At the PBEsol+SOC level, intermetallic Sc3PtGa5 [P-62m] shows an intrinsic resistivity at 300 K of 28.0 μΩ-cm.

At the GGA-PBEsol level, intermetallic MgScAg2 [Fm-3m] shows an intrinsic resistivity at 300 K of 14.0 μΩ-cm.

At the r2SCAN meta-GGA level, titanium tantalum nitride (TiTaN) [P3m1] shows an intrinsic resistivity at 300 K of 20.0 μΩ-cm.

At the PBEsol+SOC level, intermetallic Ir2HfAl [I4/mmm] shows an intrinsic resistivity at 300 K of 12.0 μΩ-cm.